Calculated properties

formula; symmetry; functional; result
Y2In3Ga3Sb8; P3m1; DFT (PBEsol); average volume per atom 34 Å³/atom
Ti2ReTl; P4/nmm, no. 129; r2SCAN+rVV10; formation energy from the elements -0.2 eV atom⁻¹